According to AM05, tetragonal CoO$_{6}$OsSr$_{2}$ (remark: doubtful: it includes the strain energy of another functional's geometry) has a ΔH$_{f}$ of -1.8 eV atom⁻¹. According to r²SCAN+rVV10, ErAs (100) deposited on Rh (100) has a work of separation (WoS) of 3.08 J m⁻², a shortest film–substrate distance of 2.42 Å and a contact potential V$_{c}$ of -1.09 eV. At the HSE06 hybrid DFT level, a Dy substitutional on Zn ($\mathrm{Dy_{Zn}}$) in P$_{2}$S$_{6}$Zn in C2/c (remark: 4f levels left out) shows a transition level ε(+/0) measured from the VBM of 1.66 eV, a transition level ε(+/0) measured down from the CBM of 1.38 eV, a transition level ε(0/−) measured from the VBM of 1.73 eV and a transition level ε(0/−) measured down from the CBM of 1.31 eV. At the a fit to the RPA's screening (on r²SCAN's bands) level, WMoSe3S in P3m1 shows an inverse screening length of 1.36 Å⁻¹. At the r2SCAN meta-GGA level, BaMg$_{2}$O$_{7}$Ru$_{2}$ in I4/mmm shows an electronic density of states at the Fermi level N(E$_{F}$) of 0.15 per eV per atom. According to r²SCAN+rVV10, Rb$_{3}$Sc$_{2}$Te$_{6}$Y in C2/m has an energy above the ground-state hull of 5 meV/atom, a cohesive energy per atom of 4.06 eV atom⁻¹, a calculated density of 4.79 g/cm^3 and a heat of formation with spin-orbit effects included of -1.523 eV atom⁻¹. According to r2SCAN meta-GGA, γ′-Co$_{3}$Ti has a site magnetic moment (max.) of 1.33 Bohr magnetons, a magnetization of 0.71 T and an absolute spin polarisation at the Fermi level of 93 %. At the r2SCAN meta-GGA level, a dilute Bi solute in As$_{2}$Co$_{2}$Eu in I4/mmm (remark: it replaces Eu) shows an enthalpy of solution at saturation of 1.13 eV and a relaxation volume ΔV$_{rel}$ of 4.0 Å³ per solute atom.